titanium copper carbide (Ti₄CuC₃) in P6₃/mmc, #194 / DFT-r2SCAN / hull distance: 83 meV atom⁻¹ / cohesive energy: 6.43 eV per atom / total DOS at the Fermi energy: 0.47 per eV per atom / unrenormalised electronic heat capacity coefficient: 8.96 mJ/(mol K²) / mass density: 5.24 g/cm3
SrCuRhSb2 in P4/nmm, (100) surface, 9.1 Å film / PBEsol+DMFT / electronic specific heat coefficient: 6.975 mJ/(mol K²)
Ti-Ni-Ir-Co compound Ti₈NiIrCo₂ in I4/mmm, #139 / PBEsol+DMFT / electronic specific heat coefficient: 28.90 mJ/(mol K²)
Cr2TiO5 in Cmcm / r2SCAN+U, quasi-harmonic to first order, at constant pressure, with the electrons' part, if any / constant-pressure heat capacity Cp at 300 K calculated with r2SCAN+U: 144.0 J/(mol K)
V-Mn-Rh compound VMn₂Rh₃ in Pmmm, #47 / DFT-r2SCAN / hull distance: 22 meV atom⁻¹ / cohesive energy: 5.03 eV per atom / total DOS at the Fermi energy: 0.56 per eV per atom / unrenormalised electronic heat capacity coefficient: 7.98 mJ/(mol K²) / mass density: 9.48 g/cm3
Co3Si in I4/mcm, (101) surface, 6.0 Å film / PBEsol+DMFT / electronic specific heat coefficient: 34.296 mJ/(mol K²)
zirconium tin oxide (ZrSn₃O₈) in Pmmm, #47 / DFT-PBEsol / frequency of the lowest Γ-point optical mode (negative values denote imaginary frequencies): 70.38 1/cm / isotropically averaged linear thermal expansion coefficient (TEC) at 300 K: 2.711 ppm/K / thermodynamic Grüneisen parameter γth at 300 K: 0.610 / Cp (300 K): 228.1 J/(mol K) / S(298.15 K): 226.1 J/(mol K)
lanthanum molybdenum carbide (La₂Mo₂C₃) in C2/m, #12 / PBEsol+DMFT / electronic specific heat coefficient: 7.000 mJ/(mol K²)
chromium silver selenide (Cr₆AgSe₈) in R3̄, #148 / PBEsol+DMFT / electronic specific heat coefficient: 43.39 mJ/(mol K²)
Tl₃(SeO₄)₂ in R3̄m, #166 / r2SCAN+rVV10 / hull distance: 12 meV atom⁻¹ / cohesive energy: 3.58 eV per atom / total DOS at the Fermi energy: 0.19 per eV per atom / unrenormalised electronic heat capacity coefficient: 5.7 mJ/(mol K²) / mass density: 7.27 g/cm3 / spin-orbit-corrected formation energy per atom: -0.824 eV per atom
Au-In compound Au₇In₃ in P3̄c1, #165 / DFT-r2SCAN / hull distance: 0.0 meV atom⁻¹ / cohesive energy: 3.29 eV per atom / total DOS at the Fermi energy: 0.24 per eV per atom / unrenormalised electronic heat capacity coefficient: 5.6 mJ/(mol K²) / mass density: 14.91 g/cm3 / spin-orbit-corrected formation energy per atom: -0.172 eV per atom; vs experiment: Au7In3 (Au7In3 type, P-3): density 15.79 g/cm³ (measured density)
copper titanium oxide (CuTiO₃) in P1̄, #2 / a learned potential, harmonic, on a structure that the potential relaxed and DFT didn't / first phononic band gap edge ratio from a machine-learned interatomic potential (upper/lower, 1 when there is no gap): 1 / zero-point vibrational energy (ZPVE) from a machine-learning interatomic potential: 70.5 meV atom⁻¹ / vibrational entropy at 298 K from a machine-learning potential: 87.0 J/(mol K)